Y<sub>2</sub>Re<sub>3</sub>NiSi<sub>4</sub> (P-4m2) by r2SCAN => cell volume 165.1 Å³, number of formula units Z 1
Pd<sub>2</sub>Si (Fm-3m) by HSE06 => conventional cell volume 182.9 Å³, number of formula units Z 4
NaSc(CN2)2 (Pbcn) by r2SCAN => unit-cell volume (32 atoms) 405.4 Å³, volume per atom 12.67 Å³
BaFe(SO<sub>4</sub>)<sub>2</sub> (C2/m) by r²SCAN+U => volume of the unit cell 341.8 Å³, number of atoms in the cell 24, volume per atom 14.24 Å³
BaGa<sub>2</sub>Sb<sub>2</sub> (Pnma) by r²SCAN+rVV10 => cell volume V (40 atoms) 1163 Å³
Mg<sub>3</sub>HgZnTe<sub>5</sub> (R3m) by HSE06 => volume of the conventional unit cell (hexagonal axes) 992.1 Å³, number of formula units Z 3, volume per atom 33.07 Å³
Fe<sub>2</sub>SeTe (P4mm) by rev-vdW-DF2 => cell volume 77.41 Å³, number of formula units Z 1, volume per atom 19.35 Å³
ordered Hf<sub>0.5</sub>Zr<sub>0.5</sub>O<sub>2</sub> (Cmmm) by PBE => unit cell volume (12 atoms) 155.1 Å³
MgSnN<sub>2</sub> (R-3m) by HSE06 => unit cell volume (hexagonal axes) 133.2 Å³, number of formula units Z 3
SrMoF<sub>6</sub> (Fm-3m) by PET-OMat-S (machine-learned potential) => unit cell volume 692.5 Å³, number of formula units Z 4
Ti2Mo3Si3 (Ibam) by PBEsol => volume of the conventional unit cell 456.7 Å³, number of formula units Z 4
CuAuSn (F-43m) by r2SCAN => cell volume (12 atoms) 228.1 Å³